Computed values

HSE06 run on KYIn2I2Cl4 [P1, #1] (remark: doubtful: the cell and its end members may not have kept one structure) finished: energy of mixing from KYIn2Cl6 and KYIn2I6 in the R3 structure = 3.433 meV/atom